Computed values

compound, space group, system, theory, remark, result, expt.
Mn8SeTe7, P3m1, -, HSE, not the ground state, formation energy -0.74 eV per atom, -
Sc6C2I11, P-1, -, r2SCAN+rVV10, -, energy above hull 0.0 meV/atom; cohesive energy 4.30 eV/atom; density 4.78 g/cm³; formation energy with spin-orbit coupling -1.298 eV/atom, -
Ta5VAg2, P-4m2, -, PBEsol+DMFT, -, largest lasting moment of a d shell in the paramagnet 1.187 μB; largest instantaneous moment of a d shell 2.168 μB; mass enhancement of the quasiparticles 1.503, -
Y3Ag3ZrSe8, R-3m, -, r2SCAN+rVV10, -, hole mass (in the ab plane) 0.68 m_e; hole mass (along c) 0.46 m_e, -
Rh contact to Si(100), -, -, r2SCAN with HSE06 band edges, this method failed a lab check: a barrier's change between two contacts on one III–V crystal; this method failed a lab check: a barrier's change between two nitrides or other such compounds on Si or Ge, electron barrier 0.579 eV; hole barrier 0.540 eV, "Rh on Si: Schottky barrier for electrons = 0.72 eV (300 K, n-type)"
Ti6VSb2, P-62m, 121Sb Mössbauer spectroscopy, r²SCAN, -, isomer shift against InSb (Sb) 2.02 mm/s; quadrupole coupling (Sb) -2.55 mm/s; field gradient Vzz (Sb) 5.83 ×10²¹ V/m²; field gradient's asymmetry (Sb) 0.00, -
Mg2Au5Al, Pbam, -, r²SCAN, -, plasma frequency 6.80 eV; rms Fermi velocity 11.0 ×10⁵ m/s; resistivity times mean free path 12.1 ×10⁻¹⁶ Ω m²; lowest plasma frequency 6.54 eV; highest plasma frequency 7.14 eV; resistivity times mean free path along best axis 11.3 ×10⁻¹⁶ Ω m², -
Nb2VMn3, P4/mmm, +2% biaxial strain in the (110) plane, HSE, -, lowest optical phonon at the zone centre (negative if imaginary) 108.9 cm⁻¹, -